First-principles data

Formula  Symmetry  Case  Theory  Remark  Result  experiment
Ca3Cu2Zn2P4  P-3m1  -  r²SCAN with spin–orbit coupling  -  valence spin splitting 0.00 meV; valence spin splitting coefficient α 0.00 eV Å; conduction spin splitting 0.00 meV; conduction spin splitting coefficient α 0.00 eV Å  -
Sr₂NaKCl₆  No. 146  +0.75% [112̄0] uniaxial strain  DFT-HSE06  -  calculated band gap 6.65 eV  -
Ca₄GeSeS₄  No. 11  -  DFT-HSE06  -  calculated least direct gap 1.07 eV  -
C6H18Cl2N2O2Zn  P21  -  r²SCAN+rVV10  -  field gradient Vzz (Zn) 2.43 ×10²¹ V/m²; field gradient's asymmetry (Zn) 0.87; quadrupole coupling size (Zn) 7.16 MHz; highest NQR line (Zn) 1.93 MHz  -
Co₈Nb₃Zr  No. 156  -  DFT-r2SCAN  -  resistivity times mean free path along worst axis 21.4 ×10⁻¹⁶ Ω m²; spin polarisation of current 13 %  -
Sn₃InAu₄Sr₂  No. 115  -  DFT-r2SCAN  -  field gradient Vzz (Sr) 1.61 ×10²¹ V/m²; field gradient's asymmetry (Sr) 0.41; quadrupole coupling size (Sr) 11.9 MHz; highest NQR line (Sr) 1.95 MHz; field gradient Vzz (In) -6.64 ×10²¹ V/m²; field gradient's asymmetry (In) 0.00  -
MoWS₄  No. 164  at a temperature of 600 K  r²SCAN+rVV10  -  median speed (heat carriers along the best direction) 2.6 km/s; median lifetime (heat carriers along the best direction) 29 ps  -
In2Ga2PSb3  R3m  -  PET-OMAD-S (machine-learned potential)  -  elastic constant C44 19.09 GPa; Poisson's ratio (Hill average) 0.304; Vickers hardness (empirical estimate) 3.252 GPa; longitudinal speed of sound in a polycrystal 3.754 km/s; transverse speed of sound in a polycrystal 1.990 km/s; elastic Debye temperature 215.0 K  -
tolovkite (IrSbS)  No. 198  interstitial S (Sᵢ) diffusion, path: the easiest that leads in all three directions  r²SCAN on a learned potential's paths  -  migration barrier in all three directions 1.08 eV  -
InAg₆Sr₂  No. 164  -  DFT-PBEsol  -  density of states within about 0.4 eV of the Fermi level 0.425 states/eV per atom  -
RuEu₂H₆  No. 225  -  DFT-r2SCAN  -  nearest neighbours (Ru–H) 1.72 Å; nearest neighbours (Eu–H) 2.64 Å  -
a-La₀.₅Lu₀.₅OxNy (N/(N+O) = 0.13)  -  -  r²SCAN+rVV10  a learned potential made the glass; this method failed its lab check; its conductivities tend to be low  Allen-Feldman thermal conductivity (600 K) 0.781 W/(m K)  -
AlGa₅P₄Sb₂  No. 25  (001) in-plane biaxial strain of -0.75%  DFT-r2SCAN  without LO-TO splitting  top optical phonon 418 cm⁻¹  -
Rb2PdBr2Cl2  Cmmm  -  r²SCAN+rVV10 shifted to the HSE06 gap  -  calculated onset above band gap 1.03 eV; onset of direct absorption at 10 per μm 4.30 eV; direct absorption at 589 nm 0.00 per μm; efficiency of an ideal solar cell 0.5 μm thick by direct absorption 0.8 %  -
Cu3Mn3O8  R-3m  -  DFT-HSE06  -  calculated band gap 0.32 eV  -
FeCoPd3  P21/m  -  DFT-r2SCAN  -  magnetisation 1.05 T; spin polarisation at Fermi level -55 %  -
Zn₂TeSe  No. 115  Cᵢ center  r²SCAN+rVV10  -  binding energy of one added C atom -4.74 eV; volume that one added C atom takes up 13.7 Å³; change of the cell's net moment with one C atom added 0.00 μB  -
HgCdMg₂Te₄  No. 156  -  SevenNet-0+D3(BJ) (machine-learned potential)  without LO-TO splitting  top optical phonon 255 cm⁻¹  -
NiTaCs₂S₄  No. 70  -  r²SCAN+rVV10 shifted to the HSE06 gap  -  refractive index at long wavelengths 2.06; electronic permittivity 4.24; refractive index at 589 nm 2.15; birefringence at long wavelengths 0.244; birefringence at 589 nm 0.279; onset of direct absorption at 1 per μm 2.58 eV  -
MnCdMgCl₆  No. 102  -  r²SCAN+U  -  field gradient Vzz (Mn) 1.38 ×10²¹ V/m²; field gradient's asymmetry (Mn) 0.76; quadrupole coupling size (Mn) 11.0 MHz; highest NQR line (Mn) 3.03 MHz  -
CuRh₃Y₄  No. 123  -  DFT-r2SCAN  -  plasma frequency 4.73 eV; rms Fermi velocity 5.26 ×10⁵ m/s; resistivity times mean free path 12.7 ×10⁻¹⁶ Ω m²; lowest plasma frequency 4.70 eV; highest plasma frequency 4.80 eV; resistivity times mean free path along best axis 12.3 ×10⁻¹⁶ Ω m²  -
CdAg₂SiS₃Te  No. 8  -  DFT-r2SCAN  -  energy of formation -0.47 eV per atom  -
Al₂ScN₃  No. 119  at 2.5 GPa  DFT-r2SCAN  -  change in volume -1.303 %  -
UNiSr₂O₆  No. 14  -  r²SCAN+U  -  elastic constant (C46) 1.4 GPa  -
iron(III) fluoride  No. 12  -  r²SCAN+U+rVV10  -  energy above hull 120 meV/atom; density 3.55 g/cm³  FeF3 (hexagonal): density 3.52 g/cm³
D019 TiCo3  P63/mmc  -  DFT-r2SCAN  -  mean interband ε2 from 800 to 2500 nm 32  -
Pd₃FeB₄  No. 25  magnetic moments in a 120° spiral  DFT (LDA)  -  largest spin moment on one atom 1.006 μB  -
Al₄GaP₅  No. 160  -  DFT-PBEsol  -  hole mass (harmonic mean over directions) 0.316 m_e; shear modulus (Hill average) 46.97 GPa; Young's modulus (Hill average) 119.3 GPa; elastic constant C11 158.2 GPa; elastic constant C12 55.48 GPa  -
AuRbI₃  No. 12  -  r²SCAN+rVV10  -  energy of formation -0.75 eV per atom  -
L12-ordered IrMn₃  -  -  r²SCAN, by a search for non-collinear orders  -  net moment with spins free to turn 0.00 μB per formula unit  -
K3MnV2O8  C2/m  -  r²SCAN+U  -  largest atomic moment 3.30 μB; magnetisation 0.00 T; lead of parallel spins over the best other order -5 meV per magnetic atom  -
Mg(OH)₂/MoSeTe heterobilayer  -  -  r²SCAN+rVV10  -  binding energy 14.5 meV/Å²; spacing 2.72 Å; interface dipole -0.173 eV  -